formula & functional & remark & harmonic heat capacity at 100 K [J g⁻¹ K⁻¹] & harmonic heat capacity at 150 K [J g⁻¹ K⁻¹] & harmonic heat capacity at 200 K [J g⁻¹ K⁻¹] & harmonic heat capacity at 250 K [J g⁻¹ K⁻¹] & harmonic heat capacity at 300 K [J g⁻¹ K⁻¹] & harmonic heat capacity at 400 K [J g⁻¹ K⁻¹] \\
\hline
amorphous Al84Zr16 oxide & r²SCAN+rVV10 & a learned potential made the glass & 0.201 & 0.354 & 0.488 & 0.597 & 0.683 & 0.799 \\